Tl3OCl (P63/mmc)
functional: r2SCAN+rVV10 shifted to the HSE06 gap
calculated offset of the absorption onset above the band gap: 0.01 eV
direct absorption edge (α = 10 μm⁻¹): 2.57 eV
α_direct at λ = 589 nm: 3.9 per μm
limiting efficiency of a 0.5-micrometre-thick solar cell based on the direct absorption spectrum: 22.6 %

Sr2PoO4 (Pbam)
functional: r2SCAN shifted to the HSE06 gap
calculated offset of the absorption onset above the band gap: 0.69 eV
direct absorption edge (α = 10 μm⁻¹): 4.41 eV
α_direct at λ = 589 nm: 0.00 per μm
limiting efficiency of a 0.5-micrometre-thick solar cell based on the direct absorption spectrum: 4.1 %